Calculations on PrB6 (Pm-3m) with r2SCAN+D3 yield a volume of the unit cell of 70.28 Å³, a number of atoms in the cell of 7 and a volume per atom of 10.04 Å³.
Calculations on monoclinic HfO2 with PBE yield a volume of the conventional unit cell (Z = 4) of 141.8 Å³.
Calculations on YAlGe (Cmcm) with r²SCAN yield a volume of the conventional unit cell (12 atoms) of 243.2 Å³ and a volume per atom of 20.27 Å³.
With PET-OMAD-S (machine-learned potential), we obtain for InGaAs2 (P3m1) a unit cell volume of 102.0 Å³ and a number of formula units Z of 1.
Calculations on CGe8Si3 (P3m1, No. 156) with r²SCAN yield a volume of the unit cell of 242.2 Å³, a number of atoms in the cell of 12 and a volume per atom of 20.18 Å³.
Calculations on Cr2Rh5Ir (Amm2, No. 38) with r²SCAN yield a cell volume (Z = 2) of 216.6 Å³.
Calculations on Y2CN2O2 (P63/mmc, No. 194) with WC yield a cell volume of 192.2 Å³ and a number of atoms in the cell of 14.
With r²SCAN, we obtain for YCoHfN3 (C2/m, No. 12) a conventional cell volume of 285.1 Å³, a number of atoms in the cell of 24 and a volume per atom of 11.88 Å³.
Calculations on BaNi2Al (Pmmn, No. 59) with r²SCAN yield a unit-cell volume (8 atoms) of 170.2 Å³.
With PBEsol+D3, we obtain for defect chalcopyrite HgIn2Se4 a cell volume V (14 atoms) of 381.9 Å³.
With HSE06, we obtain for Rh7Al (Fm-3m, No. 225) a conventional cell volume (32 atoms) of 430.5 Å³.
With PET-OMat-S (machine-learned potential), we obtain for Ba2AgAuBi2 (P-6m2, No. 187) a volume of the unit cell (Z = 1) of 204.9 Å³.
With r²SCAN, we obtain for Hf2CoAs (P21/m, No. 11) a unit cell volume of 137.0 Å³ and a number of atoms in the cell of 8.
With LDA, we obtain for NaCl-type RbBr a cell volume of 296.7 Å³ and a number of formula units Z of 4.
With r²SCAN, we obtain for Mn3MoO6 (R3, No. 146) a volume of the conventional unit cell (hexagonal axes) of 331.8 Å³, a number of formula units Z of 3 and a volume per atom of 11.06 Å³.
With PBE, we obtain for PbHfO2S (P4/mmm, No. 123) a volume of the conventional unit cell of 88.35 Å³ and a number of formula units Z of 1.
Calculations on Rb6Mn7F20 (C2/m, No. 12) with r2SCAN+U yield a unit cell volume (132 atoms) of 2115 Å³.
Calculations on Hf2TaRu (P4/mmm, No. 123) with rSCAN yield a unit cell volume (Z = 1) of 73.35 Å³.
Calculations on Nb2MoO6 (P21/m) with HSE06 yield a unit-cell volume (36 atoms) of 400.0 Å³.
Calculations on Hf(SO4)2 (P-3m1, No. 164) with optB86b-vdW yield a conventional cell volume of 144.3 Å³ and a number of atoms in the cell of 11.
Calculations on Hf2N2S (Immm, No. 71) with revPBE yield a unit cell volume of 170.4 Å³ and a number of atoms in the cell of 10.
Calculations on HfZrInN (P-3m1) with HSE06 yield a volume of the conventional unit cell (Z = 2) of 136.4 Å³.
Calculations on Ge3Si7 (Imm2) with PET-MAD-S 1.6 (machine-learned potential) yield a cell volume V of 417.8 Å³, a number of formula units Z of 2 and a volume per atom of 20.89 Å³.
With PET-MAD-S 1.6 (machine-learned potential), we obtain for ScGaAlN3 (I4mm, No. 107) a conventional cell volume of 116.7 Å³ and a number of formula units Z of 2.
With SevenNet-l3i5 (machine-learned potential), we obtain for AgAuCu2In8 (I4/mmm) a unit-cell volume (24 atoms) of 566.5 Å³.
With PBEsol, we obtain for V2MoSe8 (Cmm2, No. 35) a cell volume (Z = 2) of 629.7 Å³.
With PBEsol, we obtain for ordered AgGe0.5Si0.5S2 (Fmm2, No. 42) a volume of the unit cell (32 atoms) of 663.3 Å³.
Calculations on InB3N4 (P-43m, No. 215) with LDA yield a unit cell volume of 62.18 Å³ and a number of formula units Z of 1.
Calculations on Cd2Al2S2Se3 (P-3m1, No. 164) with PBEsol+D3(BJ) yield a unit-cell volume of 198.8 Å³, a number of formula units Z of 1 and a volume per atom of 22.09 Å³.
With r²SCAN, we obtain for TaWO6 (Fm-3m, No. 225) a cell volume (32 atoms) of 459.8 Å³.
With HISS, we obtain for ZrRhAl5 (P4/mmm, No. 123) a cell volume of 116.6 Å³, a number of atoms in the cell of 7 and a volume per atom of 16.65 Å³.
With HSE06, we obtain for HfAl2 (P6/mmm, No. 191) a unit-cell volume (3 atoms) of 52.58 Å³ and a volume per atom of 17.53 Å³.